compound & space group & theory & formation energy from the elements [eV/atom] & observed \\
\hline
INa₃O & P6₃/mmc & r2SCAN meta-GGA & -1.32 & - \\
AsKZn & P6̄m2 & GGA-PBE & -0.47 & - \\
β-chromium oxyhydroxide & Pmn2₁ & HSE06 hybrid DFT & -1.88 & Cr2O3(H2O) (phase not stated): formation enthalpy = -358 kcal/mol, or -1.94 eV/atom (298 K) \\
Ag4P2O7 & C2 & r2SCAN meta-GGA & -1.39 & Ag4P2O7 (phase not stated): formation enthalpy = -453 kcal/mol (298 K) \\
Mg₂P₄SiSn & Pm & r2SCANh & -0.43 & - \\
CuKSe₄Y₂ & Cmcm & r2SCAN meta-GGA & -1.77 & - \\
LaSi₂Tc₂ & I4/mmm & r2SCAN meta-GGA & -0.63 & - \\
BiGaO₃ & Pmc2₁ & r2SCAN meta-GGA & -1.65 & - \\